Calculated properties

Y3Se4 (space group C2/m) | r2SCAN+rVV10 | nearest-neighbour bond length d(Y–Se) 2.81 Å
La₅CoIrAu₂ (space group #36) | DFT (r2SCAN) | nearest-neighbour bond length d(La–Co) 2.41 Å | nearest-neighbour bond length d(La–Ir) 2.77 Å | nearest-neighbour bond length d(La–Au) 3.10 Å
K₂CrCl₃F (space group #71) | r2SCAN+U | nearest-neighbour bond length d(Cr–F) 1.99 Å | nearest-neighbour bond length d(Cr–Cl) 2.54 Å | nearest-neighbour bond length d(K–Cl) 3.13 Å
Pd₃Bi₄ (space group #12) | DFT (r2SCAN) | nearest-neighbour bond length d(Pd–Bi) 2.81 Å
KCa₂Br₅ (space group #71) | r2SCAN+rVV10 | nearest-neighbour bond length d(Ca–Br) 2.83 Å | nearest-neighbour bond length d(K–Br) 3.64 Å
Rb₆Sn₃Cl₁₄ (space group #143) | r2SCAN+rVV10 | nearest-neighbour bond length d(Sn–Cl) 2.46 Å | nearest-neighbour bond length d(Rb–Cl) 3.07 Å
ScCu2Zn2 (space group I4/mmm) | DFT (r2SCAN) | shortest Cu–Cu distance 2.34 Å | nearest-neighbour bond length d(Cu–Zn) 2.48 Å | nearest-neighbour bond length d(Sc–Cu) 2.84 Å
La₂Rh₃PdSn₂ (space group #156) | DFT (r2SCAN) | nearest-neighbour bond length d(Rh–Sn) 2.68 Å | nearest-neighbour bond length d(Pd–Sn) 2.75 Å | nearest-neighbour bond length d(La–Rh) 2.98 Å
ErS₂ (space group #129) | DFT (r2SCAN) | shortest S–S distance 2.70 Å | nearest-neighbour bond length d(Er–S) 2.81 Å
CaSn₂Sb₂ (space group #63) | r2SCAN+rVV10 | nearest-neighbour bond length d(Sn–Sb) 3.13 Å | shortest Sb–Sb distance 3.16 Å | shortest Sn–Sn distance 3.16 Å | nearest-neighbour bond length d(Ca–Sb) 3.29 Å
La₄GeBi (space group #15) | DFT (r2SCAN) | nearest-neighbour bond length d(La–Ge) 3.15 Å | nearest-neighbour bond length d(La–Bi) 3.38 Å
Cs₃BiF₈ (space group #186) | DFT (r2SCAN) | nearest-neighbour bond length d(Bi–F) 2.06 Å | nearest-neighbour bond length d(Cs–F) 2.98 Å